First-principles data

According to r2SCAN, B8O (Pm) (for T = 600 K) has a phonon frequency below which 50% of the heat is carried of 171 1/cm and a phonon frequency below which 90% of the heat is carried of 374 1/cm.